Task: estimate the r2SCAN meta-GGA result for La on AlAs(001).
Answer: interfacial energy -2.38 J m-2

Q: What does r2SCAN meta-GGA give for Hf on top of BP(001)?
A: The interfacial energy is -0.148 J m-2.

Task: estimate the r2SCAN meta-GGA result for Ta₅As₄ on top of Si(001).
Answer: interfacial energy 1.30 J m-2

Task: estimate the r2SCAN meta-GGA result for ZrCr₂ on top of GaAs(110).
Answer: interfacial energy -0.02 J m-2

Q: What does r2SCAN meta-GGA give for HfN on top of Si(111)?
A: The interfacial energy is 1.30 J m-2.

Q: What does r2SCAN meta-GGA give for NbB on top of Si(001)?
A: The interfacial energy is 1.77 J m-2.

Q: What does r2SCAN meta-GGA give for NiZn on AlN(000-1)?
A: The interfacial energy is 2.00 J m-2.

Task: estimate the r2SCAN meta-GGA result for ZrH on top of 3C-SiC(110).
Answer: interfacial energy 1.70 J m-2

Q: What does r2SCAN meta-GGA give for Pt₂Si on top of AlGaN₂(101̄0)?
A: The interfacial energy is 1.48 J m-2.

Q: What does r2SCAN meta-GGA give for ScAl3 on 4H-SiC(0001)?
A: The interfacial energy is 1.50 J m-2.

Q: What does r2SCAN meta-GGA give for CaSi on top of Si(111), with interfacial Sn?
A: The interfacial energy is 0.56 J m-2.

Task: estimate the r2SCAN meta-GGA result for ZrVSi on top of GaP(110).
Answer: interfacial energy -0.16 J m-2

Task: estimate the r2SCAN meta-GGA result for PtSi on Si(111), with segregated Se.
Answer: interfacial energy 0.77 J m-2

Task: estimate the r2SCAN meta-GGA result for Hf₂Cu on top of In₂AsP(001).
Answer: interfacial energy -0.11 J m-2

Task: estimate the r2SCAN meta-GGA result for Ru₂Si on top of diamond(110).
Answer: interfacial energy 3.88 J m-2

Q: What does r2SCAN meta-GGA give for InBi on top of β-Ga₂O₃(100)?
A: The interfacial energy is 1.11 J m-2.

Q: What does r2SCAN meta-GGA give for VPd₃ on top of H-terminated diamond(110)?
A: The interfacial energy is 0.71 J m-2.

Task: estimate the r2SCAN meta-GGA result for CuS₂ on top of SiGe(001).
Answer: interfacial energy -0.10 J m-2

Q: What does r2SCAN meta-GGA give for Mg₅Ga₂ on top of ZnO(0001)?
A: The interfacial energy is -4.16 J m-2.

Q: What does r2SCAN meta-GGA give for Be₅Au on top of ZnO(0001̄)?
A: The interfacial energy is -3.48 J m-2.

Task: estimate the r2SCAN meta-GGA result for Ti on top of ZnO(0001̄).
Answer: interfacial energy -8.96 J m-2

Q: What does r2SCAN meta-GGA give for C49-TiSi2 on Si(111), with segregated Ga?
A: The interfacial energy is 1.30 J m-2.

Q: What does r2SCAN meta-GGA give for V₃Ge on top of 3C-SiC(001)?
A: The interfacial energy is 2.11 J m-2.

Task: estimate the r2SCAN meta-GGA result for Ni₃Si on top of Ge(001).
Answer: interfacial energy 1.03 J m-2